First-principles data

At the r2SCAN level, orthorhombic KTb2CuS4 (Cmcm) shows a unit-cell volume (32 atoms) of 732.5 Å³.
At the r2SCAN level, tetragonal SrCu2S2 (I4_1/amd) shows a volume of the unit cell (20 atoms) of 442.0 Å³.
At the r2SCAN level, trigonal Ca10(O2)(PO4)6 (P-3) shows a volume of the conventional unit cell of 517.9 Å³ and a number of atoms in the cell of 42.
According to LDA, CsSmCdSe3 (Cmcm) has a conventional cell volume of 715.4 Å³ and a number of atoms in the cell of 24.
At the PET-OMat-S (machine-learned potential) level, tetragonal Ge3S2Se (I4/mmm) shows a unit-cell volume of 252.6 Å³ and a number of formula units Z of 2.
According to PBEsol, Co4PtGe4 (I4/mmm) has a unit-cell volume (Z = 2) of 229.1 Å³.
At the HSE06 level, trigonal MgMoF6 (P-31c) shows a unit cell volume (Z = 2) of 211.7 Å³.
At the HSE06 level, cubic perovskite sodium tantalum oxide shows a unit cell volume of 61.21 Å³ and a number of atoms in the cell of 5.
According to r2SCAN, tetragonal ZrCd3 (I4/mmm) has a unit cell volume of 337.2 Å³, a number of atoms in the cell of 16 and a volume per atom of 21.08 Å³.
At the r2SCAN level, calcite calcium carbonate (R-3c) shows a unit-cell volume (hexagonal axes, Z = 6) of 367.8 Å³.
According to PBE, orthorhombic BaMgPt (Pnma) has a conventional cell volume of 324.4 Å³ and a number of formula units Z of 4.
At the PET-OMat-S (machine-learned potential) level, YSi2 (P6/mmm) shows a volume of the conventional unit cell of 57.41 Å³ and a number of atoms in the cell of 3.
According to r2SCAN, B2 YIr (Pm-3m) has a volume of the conventional unit cell (2 atoms) of 39.90 Å³.
According to r2SCAN, monoclinic SrRh4Si3 (P2_1/m) has a unit cell volume (16 atoms) of 256.5 Å³.
At the HSE06 level, tetragonal Ti2CuHg (P4/mmm) shows a conventional cell volume of 64.91 Å³ and a number of atoms in the cell of 4.
At the Tersoff (force field) level, α-quartz silicon dioxide (P3_221) shows a unit-cell volume (9 atoms) of 123.6 Å³.